Compound  Symmetry  Functional  Result
GaMg₂NiO₆  R3, #146  r2SCAN meta-GGA  unit cell volume (hexagonal axes) 286.3 Å³; number of formula units Z 3; volume per atom 9.542 Å³
BeSe₄Zn₃  P4̄3m, #215  HSE06 hybrid DFT  volume of the unit cell 172.1 Å³; number of formula units Z 1; volume per atom 21.51 Å³
copper oxysulfate  C2/c, #15  r2SCAN+U  cell volume V 345.3 Å³; number of atoms in the cell 32
HgSe₂Zn  I4̄2d, #122  PET-OMAD-S (machine-learned potential)  unit cell volume 404.7 Å³; number of formula units Z 4